Computed values

formula, space group, expt., functional, r2SCAN band gap without spin-orbit coupling [eV]
cotunnite-type SnCl2, Pnma, band gap 3.9 eV, r²SCAN, 3.41
GaGeAsS, P3m1, -, r²SCAN, 1.18
Ba3PbTe4, Pmmm, -, r²SCAN, 1.88
Na4PbS4, P-421c, -, r²SCAN, 1.77
ordered CdSn0.5Si0.5P2, I-4, -, r²SCAN, 1.58
Mg(N3)2·6H2O, Fmmm, -, r²SCAN, 5.08
C15H15N3O5S, P-1, -, r²SCAN, 3.96
Ta4Pt5Ge5, I-4, -, r²SCAN, 1.28
C7H4Ag2O6S, C2/c, -, r²SCAN, 2.93
Y2TeO6, P212121, -, r²SCAN, 4.12
Na2CdOTe, P4/mmm, -, r²SCAN, 0.13
Na3Mg(CO3)(PO4), P21/m, -, r²SCAN, 5.35
BaLa2Ge2S8, Cc, -, r²SCAN, 2.72
BaBiAlS4, P21/m, -, r²SCAN, 2.29
C8H6N4O2, P21/c, -, r²SCAN, 3.40
NH4C2HO4, P21/c, -, r²SCAN, 3.49
NaLiMgCl4, Imma, -, r²SCAN, 5.93
RbY(SO4)2, P-3, -, r²SCAN, 6.48
BaAgInSe3, P21/m, -, r²SCAN, 0.94
La3BiO6, R-3, -, r²SCAN, 3.12
Zn2SnF6, P-31m, -, r²SCAN, 3.52
Hg2SIBr, C2/m, -, r²SCAN, 1.44
C4H14Al2N2O10P2, P21/c, -, r²SCAN, 6.01
Ba3UN4, Fmm2, -, r²SCAN, 0.86